DFT results

Crystal & Space group & Theory & Remark & Result \\
\hline
ClTeY & No. 129 & vdW-DF-C09 & - & unit cell volume 147.9 Å³; number of atoms in the cell 6 \\
ordered Na0.5Li0.5Cl & No. 166 & LAK & - & unit cell volume (hexagonal axes, 12 atoms) 229.4 Å³; volume per atom 19.11 Å³ \\
V4SeS7 & P63mc & r2SCAN+rVV10 & - & unit cell volume 434.9 Å³; number of formula units Z 2 \\
BiCoO(PO4) & P21/c & r2SCAN+U & - & unit cell volume 410.9 Å³; number of atoms in the cell 32 \\
nickel(II) sulfide & No. 84 & DFT (PBE) & - & unit cell volume (Z = 8) 234.9 Å³ \\
Sc3Y2N5 & I4/mmm & PET-OMAD-S (machine-learned potential) & - & unit cell volume 249.9 Å³; number of formula units Z 2; volume per atom 12.50 Å³ \\
S4TaW & No. 59 & r2SCAN+D3(BJ)+SOC & - & unit cell volume 224.2 Å³; number of atoms in the cell 12 \\
Br2Fe2S & No. 63 & r2SCAN+rVV10 & - & unit cell volume 493.0 Å³; number of atoms in the cell 20; volume per atom 24.65 Å³ \\
KNiVSe3 & Cmcm & DFT (r2SCAN) & - & unit cell volume 535.0 Å³; number of formula units Z 4; volume per atom 22.29 Å³ \\
N3Sc4 & No. 15 & DFT (r2SCAN) & - & unit cell volume (28 atoms) 370.4 Å³; volume per atom 13.23 Å³ \\
BeTe4Zn3 & No. 160 & r2SCAN+rVV10 & - & unit cell volume (hexagonal axes) 640.8 Å³; number of atoms in the cell 24 \\
Cu3InO12Tc3Y & No. 148 & r2SCAN+U & - & unit cell volume (hexagonal axes, Z = 3) 653.4 Å³ \\
Ni3PdPt4Pb4 & Cm & DFT (r2SCAN) & - & unit cell volume 426.3 Å³; number of atoms in the cell 24; volume per atom 17.76 Å³ \\
Cr4LuSi8 & No. 139 & DFT (PBE) & - & unit cell volume 343.7 Å³; number of atoms in the cell 26 \\
orthorhombic germanium monosulfide & - & rVV10 & - & unit cell volume 176.9 Å³; number of formula units Z 4 \\
Fe2Co3PtNi2 & Cmmm & hybrid DFT (HSE06) & doubtful: the cell isn't fully relaxed & unit cell volume (Z = 2) 198.1 Å³; volume per atom 12.38 Å³ \\